* Cd3HgZnSTe4 (Cm): DFT-HSE06 (remark: doubtful: it includes the strain energy of another functional's geometry) Cd<sub>4</sub>ZnSTe<sub>4</sub>–Hg<sub>4</sub>ZnSTe<sub>4</sub> mixing energy (Cm endmembers as reference) 12.43 meV atom⁻¹